{"compound": "KTbS2", "space_group": "R-3m, No. 166", "system": "Cl dopant on a S site (Cl_{S}), optimal growth conditions for forming the defect", "method": "r2SCAN+rVV10 with HSE06 band edges", "ΔEf(q = +1) with the Fermi energy at the VBM [eV]": -2.00, "ΔEf(q = 0) with the Fermi energy at the VBM [eV]": 1.14}
{"compound": "Rb2KPuF6", "space_group": "C2/m", "method": "r2SCAN+U", "magnetic polarization J [T]": 0.28}
{"compound": "Y2GeCl2", "space_group": "R-3m, No. 166", "system": "ultrathin sheet, 2-layer", "method": "r2SCAN+D3(BJ)", "E_vac − E_CBM [eV]": 4.1}
{"compound": "PbTi2O5", "space_group": "Pmmn, No. 59", "method": "r²SCAN", "vibrational free energy at 50 K [meV per atom]": 65, "vibrational free energy at 100 K [meV per atom]": 62, "vibrational free energy at 200 K [meV per atom]": 51, "vibrational free energy at 298 K [meV per atom]": 32, "vibrational free energy at 600 K [meV per atom]": -63, "vibrational free energy at 1000 K [meV per atom]": -245}
{"compound": "ZnV2O2F8", "space_group": "P-1, No. 2", "method": "r2SCAN+rVV10", "bulk modulus B [GPa]": 21}
{"compound": "LaLu3Te4F4", "space_group": "Imm2, No. 44", "method": "GGA-PBEsol", "lowest Γ-point phonon frequency excluding acoustic modes (imaginary reported as negative) [cm⁻¹]": 60.84}
{"compound": "SrAg2BS4", "space_group": "I-42m, No. 121", "method": "r²SCAN", "principal EFG component Vzz at the Ag site [×10²¹ V/m²]": 8.53, "(Vxx − Vyy)/Vzz at the Ag site": 0.00, "principal EFG component Vzz at the Sr site [×10²¹ V/m²]": -3.22, "(Vxx − Vyy)/Vzz at the Sr site": 0.00, "magnitude of the Sr quadrupole coupling constant [MHz]": 23.7, "highest-frequency Sr NQR line [MHz]": 3.96}
{"compound": "KTbGeS4", "space_group": "P21", "method": "r2SCAN+rVV10", "principal EFG component Vzz at the K site [×10²¹ V/m²]": 0.87, "(Vxx − Vyy)/Vzz at the K site": 0.27, "magnitude of the K quadrupole coupling constant [MHz]": 1.28, "highest-frequency K NQR line [MHz]": 0.646, "principal EFG component Vzz at the Ge site [×10²¹ V/m²]": -2.92, "(Vxx − Vyy)/Vzz at the Ge site": 0.78}
{"compound": "TiW4Si3C8", "space_group": "P3m1, No. 156", "method": "BLYP", "electronic DOS in a window of about ±0.4 eV centered on the Fermi energy [states/eV per atom]": 0.462}
{"compound": "Sb2AsS2", "space_group": "C2/m, No. 12", "method": "r2SCAN+rVV10", "mean net atomic charge of Sb from Bader analysis [e]": 0.99, "mean net atomic charge of As from Bader analysis [e]": -0.25, "mean net atomic charge of S from Bader analysis [e]": -0.87}
{"compound": "Y2Ni6B", "space_group": "Fm-3m", "method": "r²SCAN", "electronic DOS in a window of about ±0.2 eV centered on the Fermi energy [states/eV per atom]": 0.687}
{"compound": "W2Co3PtNi2", "space_group": "Pmm2, No. 25", "method": "HSE06", "electronic DOS in a window of about ±0.2 eV centered on the Fermi energy [states/eV per atom]": 0.441}